{"compound": "LiBeP", "space_group": "R-3m", "method": "PET-OMAD-S+D3(BJ) (machine-learned potential)", "unit-cell volume (hexagonal axes, Z = 6) [Å³]": 225.4}
{"compound": "SnBr2", "space_group": "Pnma, No. 62", "method": "rev-vdW-DF2", "cell volume V [Å³]": 371.8, "number of atoms in the cell": 12}
{"compound": "YCoC2", "space_group": "Amm2", "method": "r2SCAN", "unit cell volume [Å³]": 95.58, "number of atoms in the cell": 8, "volume per atom [Å³]": 11.95}
{"compound": "Hf2SnS4Se2", "space_group": "Cm, No. 8", "method": "r²SCAN+D3(BJ)", "unit cell volume [Å³]": 430.8, "number of atoms in the cell": 18}
{"compound": "SnSb2O6", "space_group": "P-31m, No. 162", "method": "HSE06", "cell volume V (9 atoms) [Å³]": 129.3}
{"compound": "AgPd(IO3)3", "space_group": "P-1, No. 2", "method": "r²SCAN+rVV10", "unit cell volume [Å³]": 420.8, "number of atoms in the cell": 28}
{"compound": "Y2TiNiSi2", "space_group": "P-4m2, No. 115", "method": "r2SCAN", "conventional cell volume (6 atoms) [Å³]": 114.3}
{"compound": "NiAs-type MgS", "method": "PBE", "unit cell volume [Å³]": 71.62, "number of atoms in the cell": 4}
{"compound": "Hf2N", "space_group": "P4_2/mnm, No. 136", "method": "PBEsol", "cell volume [Å³]": 90.50, "number of atoms in the cell": 6}
{"compound": "Ba2CaZr2O7", "space_group": "Cc, No. 9", "method": "r2SCAN", "conventional cell volume [Å³]": 732.5, "number of atoms in the cell": 48}
{"compound": "Cs6OS2", "space_group": "P2_1/c, No. 14", "method": "r²SCAN+rVV10", "unit cell volume [Å³]": 652.7, "number of formula units Z": 2}
{"compound": "Nb3VSe10", "space_group": "Pm, No. 6", "method": "rVV10", "cell volume [Å³]": 370.6, "number of atoms in the cell": 14, "volume per atom [Å³]": 26.47}